Task: estimate the r2SCAN+D4 result for a (11-20) slab of Ac2S2Te (P-3m1) (t_film = 4.8 Å).
Answer: surface EA 2.39 eV

Q: What does DFT-r2SCAN give for CaMgAlPN4 (P3_1)?
A: The crystallographic density Dx is 3.24 g/cm³, the ΔE vs. competing phases is 32 meV atom⁻¹ and the E_coh per atom is 5.04 eV/atom.

Q: What does DFT-r2SCAN give for ZnGaNO (Pca21) (-1.5% uniaxial strain along [100])?
A: The direction-averaged hole mass mh (harmonic mean) is 0.514 m_e, the ΔE vs. the undeformed cell is 1.721 meV atom⁻¹ and the stress along the uniaxial loading direction (positive for tension) is -3.064 GPa.

Task: estimate the DFT-r2SCAN result for AgHg4F10 (C2/m).
Answer: hull distance 17 meV atom⁻¹, E_coh per atom 2.44 eV/atom, crystallographic density Dx 8.65 g/cm³ and E_form (SOC) -1.524 eV/atom

Q: What does DFT-r2SCAN give for the O(1s) photoemission peak of tantalum oxide phosphate (TaO(PO4)) (Pnma) (reference: IrO2, in space group 136)?
A: The VBM-referenced binding energy (BE) is 529.19 eV, the core-electron binding energy shift (ΔCEBE) is -0.81 eV, the initial-state BE shift is -3.17 eV and the final-state screening contribution to the chemical shift is 2.36 eV.

Q: What does DFT-r2SCAN give for β-LaNiSb3?
A: The resistivity × MFP, worst axis is 349 ×10⁻¹⁶ Ω m².

Task: estimate the r2SCAN+rVV10 result for P-aurous bromide.
Answer: net magnetization 0.00 μB/atom

Q: What does DFT-r2SCAN give for InSn4 (Cmmm)?
A: The ε″ (interband, 3 eV) is 5.6 and the ε″ (interband, 5 eV) is 3.3.

Q: What does r2SCAN+D3(BJ) give for Cl on the S site in CdIn2S2Se2 (C2) (1 out of 10)?
A: The calculated largest energy gap near the Fermi level is 1.602 eV and the calculated energy of the lowest unoccupied state relative to the highest occupied state is 0.000 eV.
As measured, undoped CdIn2S2Se2 (phase not stated) has a band gap of 1.95 eV (298 K).

Q: What does DFT-r2SCAN give for BaMg4Ag2Au (R-3m)?
A: The abs. cross section per particle volume (small sphere in water, 400–700 nm) is 20 μm²/μm³ and the abs. cross section per particle volume (small sphere in water, 700–1350 nm) is 4.0 μm²/μm³.

Q: What does r2SCAN+rVV10 give for Fm-3m ThGe(100) on Fddd TiSi2(111)?
A: The work of separation W_sep is 1.91 J/m², the shortest distance across the interface is 2.36 Å and the contact potential difference Φ(ThGe) − Φ(TiSi2) is -0.616 eV.

Q: What does HLE17 give for GePb2Te3 (P-3m1) (remark: doubtful)?
A: The average electron effective mass is 0.16 m_e.

Q: What does DFT-r2SCAN give for HfMn6Sn6 (P6/mmm)?
A: The crystallographic density Dx is 8.38 g/cm³, the ΔE vs. competing phases is 15 meV atom⁻¹, the E_coh per atom is 3.56 eV/atom and the N(EF) is 0.77 per eV per atom.

Task: estimate the HSE06+BSE result for cubic diamond (carbon) (-2.4% isotropic strain within the (110) plane).
Answer: RI at 589 nm (incl. excitons) 2.492
When unstrained C (diamond, Fd-3m) is measured, the refractive index is 2.42 (at 514.5 nm).

Task: estimate the DFT-r2SCAN result for SrCuAs2 (Cmcm).
Answer: Cu quadrupolar coupling magnitude 9.59 MHz and highest nuclear quadrupole resonance frequency of copper 5.13 MHz

Task: estimate the N12-SX result for ordered Sn0.5Ge0.5O2 (Pnc2).
Answer: calculated E_gap 3.64 eV

Q: What does DFT-r2SCAN give for RhZn2 (Fddd)?
A: The avg. Im ε_inter for λ from 800 to 2500 nm is 23.

Task: estimate the DFT-HSE06 result for a (11-20) slab of Co4PtNi (P6/mmm) (t_film = 4.0 Å) (remark: doubtful: it includes the strain energy of another functional's geometry).
Answer: surface energy σ 1.67 J/m²

Task: estimate the vdW-DF-cx result for Mg2Y (P6/mmm).
Answer: ρλ perpendicular to the c-axis 16.77 10⁻¹⁶ Ω m² and ρ0λ along c 9.687 10⁻¹⁶ Ω m²

Q: What does r2SCAN+U give for CaMnRuO6 (P312) (at 600 K)?
A: The median mean free path of heat carriers is 9.4 nm, the median velocity of the phonons responsible for heat conduction is 3.1 km s⁻¹ and the median relaxation time of heat-carrying phonons is 2.6 ps.

Task: estimate the r2SCAN+U result for BaV3(BO3)4 (P1).
Answer: elastic shear modulus 64.1 GPa, Young's modulus (Y) 169 GPa, Poisson's ratio (μ) 0.32, crystallographic density Dx 4.16 g/cm³, hydrostatic bulk modulus 142 GPa and universal anisotropy 1.3

Task: estimate the DFT-PBEsol result for a (100) film of PtSnSe (about 9 Å thick, with Si for the outermost Sn).
Answer: EA 4.70 eV

Q: What does DFT-r2SCAN give for Ta2Co21B6 (Fm-3m)?
A: The net magnetization is 0.86 μB/atom.

Q: What does DFT-r2SCAN give for KNdPdO3 (C2/m)?
A: The square root of the 1D mean-square displacement of Nd at 0 K is 3.3 pm and the square root of the 1D mean-square displacement of Nd at room temperature is 7.6 pm.

Q: What does DFT-r2SCAN give for Li4GdOsO6 (C2)?
A: The Gd 5d electron count per atom (filled states) is 1.3, the Gd 5d-band center vs. VBM (occupied states) is -3.93 eV, the Gd 4f electron count per atom (filled states) is 7.1, the Gd 4f-band center vs. VBM (occupied states) is -2.92 eV, the Os 5d electron count per atom (filled states) is 5.3 and the Os 5d-band center vs. VBM (occupied states) is -4.21 eV.

Q: What does DFT-r2SCAN give for the (001) surface of Pb2MgZn7Sn2O8 (P1)?
A: The r2SCAN energy change on adsorption of H2O without dissociation is -1.17 eV.

Task: estimate the DFT-r2SCAN result for Sc2Cu2Zn (Immm).
Answer: elastic shear modulus 31.0 GPa, Young's modulus (Y) 84.0 GPa, Poisson's ratio (μ) 0.36, crystallographic density Dx 5.62 g/cm³, hydrostatic bulk modulus 96.6 GPa and universal anisotropy 1.4

Task: estimate the GFN1-xTB (tight binding) result for InB4P2As3 (Imm2) (remark: doubtful: it relaxed to a cell whose proportions differ from the given one's by over 8%; without LO-TO splitting).
Answer: highest Γ-point phonon frequency 763 cm-1

Task: estimate the DFT-r2SCAN result for Sr5CaAg6 (Immm).
Answer: resistivity × MFP, worst axis 13.2 ×10⁻¹⁶ Ω m²

Task: estimate the r2SCAN+rVV10 result for C8H20AlNO (P-1).
Answer: elastic constant C11 20.9 GPa, elastic constant C12 3.5 GPa, elastic constant C13 6.8 GPa, elastic constant C22 19.4 GPa, elastic constant C23 7.7 GPa and elastic constant C33 22.1 GPa

Q: What does r2SCAN+rVV10 give for Sc2ZrTe4 (C2/m)?
A: The EFG tensor eigenvalue Vzz for Sc is -2.27 ×10²¹ V/m², the ηQ(Sc) is 0.01, the Sc quadrupolar coupling magnitude is 12.1 MHz, the highest nuclear quadrupole resonance frequency of scandium is 2.59 MHz, the EFG tensor eigenvalue Vzz for Zr is -8.47 ×10²¹ V/m² and the ηQ(Zr) is 0.67.

Task: estimate the DFT-r2SCAN result for Ti4TaPt5 (P4/mmm).
Answer: elastic constant C11 420 GPa, elastic constant C12 77.9 GPa, elastic constant C13 154 GPa, elastic constant C33 381 GPa, elastic constant C44 120 GPa and elastic constant C66 49.2 GPa